Formula; Symmetry; Method; Result
MnPd₄; I4/m; r2SCAN meta-GGA; unit cell volume (Z = 2) 149.4 Å³
O₂Ti; P6₂22; rigid-ion Morse (force field); "cell volume V 172.7 Å³; number of formula units Z 3"
MgLiSn; F-43m; DFT (PBEsol); "conventional cell volume 255.9 Å³; number of atoms in the cell 12; volume per atom 21.33 Å³"
AgCd2InSe4; I-42m; DFT-LDA; "volume of the unit cell 427.2 Å³; number of formula units Z 2"
C16H18Cl2N4; P-1; r2SCAN+rVV10; "cell volume 379.2 Å³; number of atoms in the cell 40"
CdCu; Pm3̄m; PET-OMat-S (machine-learned potential); "unit cell volume 32.58 Å³; number of atoms in the cell 2"
Ca₃O₆Ru; R3̄; r2SCAN meta-GGA; volume of the conventional unit cell (hexagonal axes, Z = 6) 819.0 Å³
Mg₄Pt₄Rh₄ScTi₃; P4̄2m; HSE06 hybrid DFT; cell volume V (Z = 1) 243.1 Å³
CuFe₂S₂Se₂Tl; C2/m; r2SCAN meta-GGA; "volume of the conventional unit cell 720.3 Å³; number of formula units Z 4"
AlFeGaPd; P4mm; SevenNet-l3i5 (machine-learned potential); unit cell volume (Z = 1) 52.77 Å³
BaMg2In4Al; R-3m; r2SCAN meta-GGA; "volume of the unit cell (hexagonal axes) 653.5 Å³; number of formula units Z 3; volume per atom 27.23 Å³"
As₂O₃; P3̄m1; r2SCAN meta-GGA; "unit cell volume (Z = 1) 57.87 Å³; volume per atom 11.57 Å³"
GeSe₂Y₄; Cmcm; r2SCAN+rVV10; "unit cell volume 711.5 Å³; number of formula units Z 4"
Au₂Ca₃Sr₄; C2/m; DFT (PBEsol); unit cell volume (Z = 2) 681.0 Å³
Al₂Cu₃Te₆; R3; DFT (PBEsol); "volume of the unit cell (hexagonal axes, 33 atoms) 890.9 Å³; volume per atom 27.00 Å³"
AuNb₆Pd₃; Amm2; MS0; "unit-cell volume 334.9 Å³; number of atoms in the cell 20; volume per atom 16.75 Å³"
Ga₅InN₆; P4̄m2; HSE06 hybrid DFT; "unit cell volume (Z = 1) 143.9 Å³; volume per atom 11.99 Å³"
B₂Cu₃O₆; C2/m; r2SCAN+U; volume of the conventional unit cell (Z = 2) 257.2 Å³
CTa₂Zr; C2/m; DFT (PBEsol); "volume of the unit cell 127.2 Å³; number of atoms in the cell 8"
ordered Ge₀.₂₅Si₀.₇₅; P4̄m2; DFT-LDA; "cell volume V 81.75 Å³; number of atoms in the cell 4; volume per atom 20.44 Å³"
ordered In₀.₂₅Ga₀.₇₅P; P4̄m2; DFT (PBEsol); cell volume (8 atoms) 170.6 Å³
AgGe₂PdPt₄; Cm; PET-OMAD-S (machine-learned potential); "volume of the unit cell (16 atoms) 243.3 Å³; volume per atom 15.21 Å³"
PSbZn; R3m; DFT (PBEsol); "conventional cell volume (hexagonal axes) 178.8 Å³; number of atoms in the cell 9; volume per atom 19.86 Å³"
Be4Se3O; P-43m; r2SCAN meta-GGA; unit cell volume (8 atoms) 112.9 Å³